Compound	Space group	Method	Result
orthorhombic CsMg3ZnPAs2	Pmm2	DFT-PBEsol	volume 24.6 Å³/atom
orthorhombic LuNiAl2	Cmcm	PBEsol+DMFT	largest lasting moment of a d shell in the paramagnet 0.014 μB; largest instantaneous moment of a d shell 0.980 μB; mass enhancement of the quasiparticles 1.044